DFT results

rev-vdW-DF2 run on BiSe₄Te (P2/m) finished: theoretical band gap E_g = 0.0 eV
HSE06 run on AsBi₂S₂ (C2/m) finished: theoretical band gap E_g = 0.7 eV
r2SCAN run on GdN₅Si₃ (P2₁2₁2₁) finished: theoretical band gap E_g = 3.3 eV
HSE06 run on C₄H₆ClCuN₁₀ (P2/c) finished: theoretical band gap E_g = 1.4 eV
DD-r²SCANH run on CMgN₃Sc (R3m) finished: theoretical band gap E_g = 4.5 eV
r2SCAN run on CdFe₂Na₄O₈Sn (C2/m) finished: theoretical band gap E_g = 1.5 eV
HSE06 run on Li3Tl2Br5 (C2/m), (010) surface, 8.3 Å film finished: theoretical band gap E_g = 4.5 eV
HSE06 run on BiSb₃Ti₂ (Fmm2), -0.5% (001) biaxial strain finished: theoretical band gap E_g = 0.0 eV
HSE06 run on hafnium oxysulfide (HfOS) (P2₁3) finished: theoretical band gap E_g = 4.0 eV
HSE06 run on ZrV(PO4)2 (C2/m) finished: theoretical band gap E_g = 2.4 eV
mBEEF run on potassium hexabromoosmate(IV) (K₂OsBr₆) (C2/m), (110) surface, thickness t = 5.9 Å finished: theoretical band gap E_g = 0.3 eV
HSE06 run on Ba₂MoO₅ (I4mm) finished: theoretical band gap E_g = 4.5 eV
HSE06 run on Ba3Se2S (C2/c) finished: theoretical band gap E_g = 2.9 eV
HSE06 run on Ag2CoV2Se6 (C2/m) finished: theoretical band gap E_g = 0.7 eV
HSE06+D3 run on zinc blende aluminium phosphide (F-43m) finished: theoretical band gap E_g = 2.2 eV; vs experimental value: band gap 2.45 eV (300 K, indirect)
r2SCAN run on TiNbIrPtB5 (P-3m1), no spin finished: theoretical band gap E_g = 0.0 eV